Task: estimate the r2SCAN, against HSE06's band edges result for interstitial Mg in BaAl4O7 in Pnma.
Answer: defect donor level below the conduction band edge 0.21 eV and ionisation energy of the defect's deepest level with respect to the closer band edge 1.13 eV

Q: What does r2SCAN, against HSE06's band edges give for H in an interstitial position (H$_\text{i}$) in tetragonal AgCu$_{2}$NbTe$_{4}$ in P$\bar{4}$2m?
A: The defect donor level below the conduction band edge is 0.81 eV, the acceptor ionization energy is 0.78 eV, the ionisation energy of the defect's deepest level with respect to the closer band edge is 0.72 eV and the E$_{f}$(H_i⁺, E$_{F}$ = E$_{VBM}$) is 1.33 eV.

Q: What does r2SCAN+rVV10, against HSE06's band edges give for Si in an interstitial position (Si$_\text{i}$) in monoclinic BaBi$_{2}$O$_{4}$ in C2/m?
A: The defect donor level below the conduction band edge is 0.61 eV and the ionisation energy of the defect's deepest level with respect to the closer band edge is 1.37 eV.

Task: estimate the r2SCAN, against HSE06's band edges result for Mn in an interstitial position (Mn$_\text{i}$) in zircon-type ScPO$_{4}$.
Answer: defect donor level below the conduction band edge 1.34 eV, acceptor ionization energy 5.36 eV and ionisation energy of the defect's deepest level with respect to the closer band edge 2.45 eV

Q: What does r2SCAN+rVV10, against HSE06's band edges give for H in an interstitial position (H$_\text{i}$) in tetragonal HgZnSi$_{2}$As$_{4}$ in I$\bar{4}$?
A: The defect donor level below the conduction band edge is 0.67 eV, the acceptor ionization energy is 0.84 eV, the ionisation energy of the defect's deepest level with respect to the closer band edge is 0.67 eV and the E$_{f}$(H_i⁺, E$_{F}$ = E$_{VBM}$) is 0.97 eV.

Q: What does a hydrogen-like model (on r2SCAN+rVV10's band mass) give for Zn in an interstitial position (Zn$_\text{i}$) in orthorhombic BaGa$_{2}$Sb$_{2}$ in Pnma (remark: a hydrogen-like estimate)?
A: The defect donor level below the conduction band edge is 0.01 eV and the ionisation energy of the defect's deepest level with respect to the closer band edge is 0.03 eV.

Q: What does r2SCAN, against HSE06's band edges give for interstitial H in La2Be2O5 in C2/c?
A: The defect donor level below the conduction band edge is 1.90 eV, the acceptor ionization energy is 3.77 eV, the ionisation energy of the defect's deepest level with respect to the closer band edge is 1.90 eV and the ΔE$_{form}$(H_i, q = +1, E$_{F}$ = E$_{VBM}$) for a H$_{2}$ gas reservoir is -2.07 eV.

Q: What does r2SCAN+rVV10, against HSE06's band edges give for H in an interstitial position (H$_\text{i}$) in trigonal LuBiAsCl$_{3}$ in P$\bar{3}$?
A: The defect donor level below the conduction band edge is 1.61 eV and the E$_{f}$(H_i⁺, E$_{F}$ = E$_{VBM}$) is 0.98 eV.

Task: estimate the r2SCAN, against HSE06's band edges result for a Sn atom occupying a P lattice site (Sn$_\text{P}$) in CuAu-type In$_{0.5}$Ga$_{0.5}$P.
Answer: defect donor level below the conduction band edge 1.44 eV, acceptor ionization energy 0.87 eV and ionisation energy of the defect's deepest level with respect to the closer band edge 0.87 eV

Q: What does r2SCAN+rVV10, against HSE06's band edges give for H in an interstitial position (H$_\text{i}$) in orthorhombic GaCl in Cmcm?
A: The defect donor level below the conduction band edge is 0.55 eV, the acceptor ionization energy is 1.16 eV, the ionisation energy of the defect's deepest level with respect to the closer band edge is 0.55 eV and the E$_{f}$(H_i⁺, E$_{F}$ = E$_{VBM}$) is 0.06 eV.

Q: What does r2SCAN+rVV10, against HSE06's band edges give for Si on Te's site in Mg2TeSe in R3m?
A: The defect donor level below the conduction band edge is 2.03 eV, the acceptor ionization energy is 1.72 eV and the ionisation energy of the defect's deepest level with respect to the closer band edge is 0.91 eV.

Q: What does r2SCAN, against HSE06's band edges give for Fe on Si's site in 3C-SiC in F-43m?
A: The defect donor level below the conduction band edge is 1.22 eV and the acceptor ionization energy is 1.55 eV.

Task: estimate the r2SCAN, against HSE06's band edges result for a Ru atom occupying a Cu lattice site (Ru$_\text{Cu}$) in monoclinic CuNbO$_{3}$ in C2/m.
Answer: defect donor level below the conduction band edge 0.97 eV, acceptor ionization energy 1.69 eV, ionisation energy of the defect's deepest level with respect to the closer band edge 1.01 eV, defect PL peak position 0.86 eV and classical barrier for nonradiative carrier capture 0.56 eV

Q: What does r2SCAN, against HSE06's band edges give for Co in an interstitial position (Co$_\text{i}$) in β-FeP$_{4}$?
A: The defect donor level below the conduction band edge is 0.84 eV, the acceptor ionization energy is 1.24 eV and the ionisation energy of the defect's deepest level with respect to the closer band edge is 0.84 eV.

Task: estimate the r2SCAN+rVV10, against HSE06's band edges result for a Cr atom occupying a Sn lattice site (Cr$_\text{Sn}$) in orthorhombic MgSnAsP in I2$_{1}$2$_{1}$2$_{1}$.
Answer: defect donor level below the conduction band edge 1.71 eV, acceptor ionization energy 1.09 eV and ionisation energy of the defect's deepest level with respect to the closer band edge 0.62 eV

Q: What does a hydrogen-like model (on r2SCAN's band mass) give for Sn on In's site in Ba2In2O5 in Ima2 (remark: a hydrogen-like estimate)?
A: The defect donor level below the conduction band edge is 0.02 eV and the ionisation energy of the defect's deepest level with respect to the closer band edge is 0.02 eV.

Q: What does r2SCAN, against HSE06's band edges give for Pd in an interstitial position (Pd$_\text{i}$) in kesterite Cu$_{2}$BeSnSe$_{4}$?
A: The defect donor level below the conduction band edge is 0.93 eV and the ionisation energy of the defect's deepest level with respect to the closer band edge is 0.27 eV.

Q: What does r2SCAN, against HSE06's band edges give for Li in an interstitial position (Li$_\text{i}$) in cubic ordered Mg$_{0.75}$Hg$_{0.25}$S in P$\bar{4}$3m?
A: The defect donor level below the conduction band edge is 0.11 eV and the ionisation energy of the defect's deepest level with respect to the closer band edge is 0.11 eV.

Task: estimate the r2SCAN, against HSE06's band edges result for a Sc-on-Y antisite (Sc$_\text{Y}$) in rhombohedral Y$_{3}$ScO$_{6}$ in R$\bar{3}$.
Answer: defect donor level below the conduction band edge 5.54 eV, acceptor ionization energy 5.85 eV and ionisation energy of the defect's deepest level with respect to the closer band edge 0.68 eV

Task: estimate the r2SCAN, against HSE06's band edges result for N in an interstitial position (N$_\text{i}$) in thoreaulite (SnTa$_{2}$O$_{6}$).
Answer: defect donor level below the conduction band edge 2.09 eV, acceptor ionization energy 1.10 eV and ionisation energy of the defect's deepest level with respect to the closer band edge 1.48 eV

Task: estimate the a hydrogen-like model (on r2SCAN+rVV10's band mass) result for interstitial Cd (Cd$_\text{i}$) in orthorhombic Hg$_{2}$CdTe$_{2}$S in Cmc2$_{1}$ (remark: a hydrogen-like estimate).
Answer: defect donor level below the conduction band edge 0.00 eV and ionisation energy of the defect's deepest level with respect to the closer band edge 0.01 eV

Task: estimate the r2SCAN, against HSE06's band edges result for Fe in an interstitial position (Fe$_\text{i}$) in trigonal AlSiCN in P3m1.
Answer: defect donor level below the conduction band edge 2.32 eV, acceptor ionization energy 3.39 eV and ionisation energy of the defect's deepest level with respect to the closer band edge 2.09 eV

Task: estimate the r2SCAN, against HSE06's band edges result for Ni on Sn's site in Cd2SnSiP4 in I-4.
Answer: defect donor level below the conduction band edge 1.66 eV, acceptor ionization energy 0.55 eV and ionisation energy of the defect's deepest level with respect to the closer band edge 0.68 eV